{"formula": "AsNiP", "sg": "P21/c", "xc": "r²SCAN", "colour CIELAB (L*)": 80, "colour CIELAB (a*)": 0.00, "colour CIELAB (b*)": -1, "colour CIELAB (C*)": 1}
{"formula": "CuKS2SeTh", "sg": "Cmcm", "xc": "r²SCAN+rVV10", "field gradient Vzz (Se) [×10²¹ V/m²]": 9.40, "field gradient's asymmetry (Se)": 0.84, "field gradient Vzz (S) [×10²¹ V/m²]": 5.59, "field gradient's asymmetry (S)": 0.03, "quadrupole coupling size (S) [MHz]": 9.39, "highest NQR line (S) [MHz]": 4.69}
{"formula": "ZnTi2VN2", "sg": "P63/mmc", "xc": "GGA-PBEsol", "density [g/cm³]": 5.87, "energy above competing phases [meV/atom]": 185, "states at Fermi level [per eV per atom]": 0.66}
{"formula": "AlCu3", "sg": "Immm", "xc": "r²SCAN", "energy of formation [eV/atom]": -0.20, "experiment": "AlCu3 (phase not stated): formation enthalpy = -16.8 kcal/mol (298 K)"}
{"formula": "Cs2F12MoV3", "sg": "R-3m", "xc": "r²SCAN+U", "mean Bader charge (Cs) [e]": 0.95, "mean Bader charge (V) [e]": 1.81, "mean Bader charge (Mo) [e]": 2.17, "mean Bader charge (F) [e]": -0.79}
{"formula": "3R-MoSeS", "sg": "R3m", "case": "F on Se's site, in the growth that favours it most", "xc": "r²SCAN+rVV10 with HSE06 band edges", "formation energy with Fermi level in mid gap [eV]": 1.34}
{"formula": "FeRh5V2", "sg": "Pbam", "xc": "r²SCAN", "volume [Å³/atom]": 13.3}
{"formula": "CoCrMn2Ta2", "sg": "C2/m", "xc": "AM05", "calculated band gap [eV]": 0.00}
{"formula": "AgCs3", "sg": "P63/mcm", "case": "spin-orbit: if heavy", "xc": "r²SCAN with the coupling to phonons", "Sommerfeld coefficient γ in r2SCAN, with any correction for spin-orbit coupling [mJ/(mol K²)]": 10.25}
{"formula": "Ca3In2Pd4", "sg": "C2/m", "xc": "r²SCAN", "absorption of a small sphere in water (400 to 700 nm) [μm²/μm³]": 32, "absorption of a small sphere in water (700 to 1350 nm) [μm²/μm³]": 7.1}
{"formula": "FeGaTa4", "sg": "P3m1", "xc": "r²SCAN", "energy of formation [eV/atom]": -0.04}
{"formula": "Co3Hf2Sc", "sg": "P4/mmm", "xc": "r²SCAN", "bulk modulus [GPa]": 136}